Crystal & Symmetry & Functional & Calculated least direct gap with spin-orbit coupling [eV] \\
\hline
Cs3 F2 I1 & Immm, #71 & r²SCAN+rVV10 & 4.42 \\